First-principles data

Within PET-OMat-S (machine-learned potential), Al2Ga3N4Sb (space group No. 8) is found to have a G_VRH of 75.51 GPa, an isotropic Young's modulus in the Voigt–Reuss–Hill (VRH) scheme of 188.0 GPa, a Poisson's ratio (Hill) of 0.245, a longitudinal acoustic velocity (polycrystalline average) of 6.472 km/s, a polycrystalline transverse sound velocity of 3.762 km/s and a Debye temperature Θ_D from the average sound velocity of 519.1 K.
CaCd (space group No. 62) (with the lattice vectors of CaZn) was studied in MACE-MPA-0 (machine-learned potential), where its G_VRH equals 9.17 GPa, its isotropic Young's modulus in the Voigt–Reuss–Hill (VRH) scheme equals 25.61 GPa, its Poisson's ratio (Hill) equals 0.397, its longitudinal acoustic velocity (polycrystalline average) equals 3.354 km/s, its polycrystalline transverse sound velocity equals 1.384 km/s and its Debye temperature Θ_D from the average sound velocity equals 156.5 K.
Within PET-MAD-S 1.6 (machine-learned potential), AgInZr (space group No. 194) is found to have a G_VRH of 45.10 GPa, an isotropic Young's modulus in the Voigt–Reuss–Hill (VRH) scheme of 116.5 GPa, an elastic stiffness constant C11 of 170.1 GPa, an elastic stiffness constant C12 of 64.38 GPa, an elastic stiffness constant C13 of 62.62 GPa and an elastic stiffness constant C33 of 126.9 GPa.
barium dicarbide (space group No. 15) was studied in PET-OMat-S (machine-learned potential), where its G_VRH equals 11.19 GPa, its isotropic Young's modulus in the Voigt–Reuss–Hill (VRH) scheme equals 30.63 GPa, its Poisson's ratio (Hill) equals 0.369, its longitudinal acoustic velocity (polycrystalline average) equals 3.791 km/s, its polycrystalline transverse sound velocity equals 1.729 km/s and its Debye temperature Θ_D from the average sound velocity equals 201.5 K.